DFT results

formula, symmetry, theory, remark, result
Sr2MgSb2, Cmc21, r2SCAN + SOC, "The undoped crystal's own electrons and holes change the coefficient by 10 μV/K or more up to 10¹⁸ per cm³ at 900 K, and the second set's often at heavier doping and lower temperature too. Those values hang on the gap, and on giving electrons and holes the same relaxation time. r2SCAN usually makes a gap too narrow. HSE06 gives these bands a gap of 1.17 eV", Seebeck coefficient at zero doping and T = 600 K -308 μV/K; Seebeck coefficient at zero doping and T = 900 K -236 μV/K
Ba4P2Se, I41/amd, r2SCAN+rVV10, -, modulus of rigidity (G) 7.6 GPa; E 20.7 GPa; Poisson ratio 0.35; crystal density 4.24 g/cm3; hydrostatic bulk modulus 20.1 GPa; universal anisotropy index A^U 4.1